DFT results

ZrNbAlC (P63mc); r2SCAN meta-GGA; wavelength of the dip in reflectivity: 520 nm; reflectivity at the dip wavelength: 44 %
SrMgPdSi2 (I-4m2); r2SCAN meta-GGA; wavelength of the dip in reflectivity: 740 nm; reflectivity at the dip wavelength: 37 %
TiTaTe4 (P2/m); r2SCAN+rVV10; wavelength of the dip in reflectivity: 590 nm; reflectivity at the dip wavelength: 27 %
cubic LiScPtAl (F-43m, No. 216); r2SCAN meta-GGA; wavelength of the dip in reflectivity: 480 nm; reflectivity at the dip wavelength: 40 %
cubic Cu$_9$S$_8$ (Fm-3m, No. 225); r2SCAN meta-GGA; wavelength of the dip in reflectivity: 560 nm; reflectivity at the dip wavelength: 26 %
tetragonal Rh$_2$CuInB (P4/mmm, No. 123); r2SCAN meta-GGA; wavelength of the dip in reflectivity: 620 nm; reflectivity at the dip wavelength: 43 %
tetragonal Ba$_2$RuPtP (P4/nmm, No. 129); r2SCAN+rVV10; wavelength of the dip in reflectivity: 650 nm; reflectivity at the dip wavelength: 31 %
orthorhombic LaScPd$_4$ (Cmcm, No. 63); r2SCAN meta-GGA; wavelength of the dip in reflectivity: 700 nm; reflectivity at the dip wavelength: 48 %